Compound  Symmetry  Method  Result
BaAg2  P6/mmm  r²SCAN+SOC  volume of the conventional unit cell (Z = 1) 89.35 Å³
Y₂Ru₃Pt intermetallic  No. 166  GGA-PBEsol  cell volume (hexagonal axes) 314.2 Å³; number of atoms in the cell 18; volume per atom 17.45 Å³
YAl₃Se₆ (yttrium aluminum selenide)  No. 1  r²SCAN+rVV10  cell volume 1049 Å³; number of formula units Z 4; volume per atom 26.22 Å³
Pd₄AuIn intermetallic  No. 12  GGA-PBEsol  cell volume V 187.9 Å³; number of atoms in the cell 12
ZrAl₂ intermetallic  No. 191  vdW-DF3-opt2  cell volume V 53.58 Å³; number of formula units Z 1; volume per atom 17.86 Å³
LaAlRu intermetallic  No. 74  PET-OMat-S (machine-learned potential)  volume of the conventional unit cell 242.3 Å³; number of atoms in the cell 12
Ti₂AlN (titanium aluminum nitride)  No. 160  r²SCAN  unit cell volume (hexagonal axes, 12 atoms) 156.9 Å³
Mo2ZrTiSi4  Pm  GGA-PBEsol  cell volume 118.7 Å³; number of formula units Z 1